At the r²SCAN+rVV10 shifted to the HSE06 gap level, luzonite-type In0.75Ga0.25As (P-43m) shows an absorption coefficient at 589 nm from direct transitions of 10 per μm and a theoretical maximum power conversion efficiency of a 0.5 μm thick solar cell from direct absorption of 17.2 %.
According to DFT-r2SCAN, the lanthanum manganese carbide La3MnC3 (Cmcm) has an average QTAIM atomic volume of La of 21.9 Å^3, an average QTAIM atomic volume of Mn of 14.0 Å^3 and an average QTAIM atomic volume of C of 17.1 Å^3.
According to DFT-HSE06, Cu3Au-type Pt3In (ε_[110] = -1.6%, uniaxial) has a density of electronic states g(E) within roughly 0.2 eV on either side of the Fermi level of 0.521 states/eV per atom and an average electron speed at the Fermi level of 5.647 10⁵ m/s.
At the DFT-PBEsol level, the (10-14) surface of YMgAl (P63/mmc) shows a surface energy σ of 1.06 J/m².